Formula, Symmetry, System, Method, Remark, Result
potassium lithium bismuth antimonide (K2Li4BiSb), "Pmm2, no. 25", -, r2SCAN+rVV10, -, average Bader charge of K 0.74 e; average Bader charge of Li 0.85 e; average Bader charge of Bi -2.42 e; average Bader charge of Sb -2.47 e
Ir0.25V0.75O2, "Pmma, no. 51", random solid solution, r2SCAN+U, "The cell didn't keep the structure that is given, since the atoms of one kind of site moved 0.10 Å together, so its values are those of a distorted form", enthalpy of formation -2.1 eV atom⁻¹
Cu2GaAlSe2S2, C2, "(11-1) surface, ending in S over Ga and, on the other side, ending in Cu over Se", r2SCAN meta-GGA, -, avg. surface energy γ_s 0.48 J m-2; mean tensile surface stress τ (in-plane average) 0.2 N/m
orthorhombic LaInO3, Pnma, electrons, r2SCAN + spin-orbit coupling, -, absolute Seebeck coefficient S(T = 300 K) at doping level N = 1e+18 cm⁻³ -398 uV/K; absolute Seebeck coefficient S(T = 300 K) at doping level N = 1e+19 cm⁻³ -208 uV/K; absolute Seebeck coefficient S(T = 300 K) at doping level N = 1e+20 cm⁻³ -66 uV/K
AgISrTe, "R-3m, no. 166", -, r2SCAN+rVV10 shifted to the HSE06 gap, -, "theoretical excess of the optical onset over the energy gap 0.02 eV; E_onset (direct absorption, α = 10/μm) 3.18 eV; α_direct at λ = 589 nm 0.00 per μm; ideal solar cell efficiency η (thickness L = 0.5 μm, direct absorption) 9.7 %"
melt-quenched amorphous SnO2-In2O3 (molar ratio 76.5:23.5), -, -, r2SCAN+rVV10, a learned potential made the glass, material density 6.744 g/cm³; E-modulus 119.388 GPa; ⟨CN_cation⟩ 5.859; average nearest-neighbor bond length 2.104 angstrom; formation energy -1.766 eV atom⁻¹
AsGa3Se2, "P3m1, no. 156", -, r2SCAN+rVV10, -, theoretical smallest direct gap 0.70 eV
Ce5NiPb3 intermetallic, "P6_3/mcm, no. 193", -, r2SCAN meta-GGA, -, enthalpy of formation -0.6 eV atom⁻¹